Computed values

When Al7PAs2Sb4 (R3m) (at 4 GPa) is calculated with r²SCAN, the me* is 0.35 m₀.